DFT results

compound  symmetry  system  theory  remark  result
PbS (100) on top of tetragonal GeO$_2$ (100)  -  -  r2SCAN+rVV10 with HSE06 band edges  -  valence offset (film less substrate) 4.02 eV
MgMoN2  P63/mmc  Mo vacancy, in the growth that favours it most  r2SCAN with HSE06 band edges  further charges may be stable  formation energy with Fermi level in mid gap 4.88 eV
orthorhombic radium aluminum germanide (Ra$_3$Al$_2$Ge$_2$)  Immm  -  r2SCAN meta-GGA  -  states at the Fermi level per eV per atom of its element (Ra 6d) 0.53; states at the Fermi level per eV per atom of its element (Al 3p) 0.29; states at the Fermi level per eV per atom of its element (Ge 4s) 0.008; states at the Fermi level per eV per atom of its element (Ge 4p) 0.16
orthorhombic cobalt platinum germanide (CoPt$_6$Ge)  Fmmm  -  r2SCAN + spin-orbit coupling  -  magnetic anisotropy constant 0.49 MJ/m³; magnetic anisotropy energy 0.36 meV per magnetic atom
orthorhombic scandium palladium germanide (Sc$_5$Pd$_4$Ge$_6$)  Immm  -  r2SCAN meta-GGA  -  permittivity at 633 nm (ε1) 8.9; permittivity at 633 nm (ε2) 23
tetragonal lanthanum manganese cobalt carbide (LaMnCoC$_2$)  I$\bar{4}$m2  -  r2SCAN meta-GGA  -  field gradient Vzz (La) -17.4 ×10²¹ V/m²; field gradient's asymmetry (La) 0.00; quadrupole coupling size (La) 86.9 MHz; highest NQR line (La) 18.6 MHz; field gradient Vzz (Mn) 5.05 ×10²¹ V/m²; field gradient's asymmetry (Mn) 0.00
ScPt2Al  P63/mmc  on the lattice of ScPt2Sn  HSE06 hybrid DFT  -  density of states within about 0.2 eV of the Fermi level 0.550 states/eV per atom
marcasite FeS$_2$  Pnnm  substitutional Br impurity at the S site ($\mathrm{Br_{S}}$), optimal growth conditions for forming the defect  r2SCAN with HSE06 band edges  -  formation energy with Fermi level in mid gap 2.74 eV